DFT results

We ran r2SCAN+U on CsNa₂MnO₄ (I-42m, #121) and found that its calculated minimum direct band gap is 2.29 eV.
We ran DFT-PBEsol on ordered Mg₀.₅Zn₀.₅Pt (P4/mmm, #123) and found that its electrical resistivity at 300 K is 3.4 micro-ohm cm.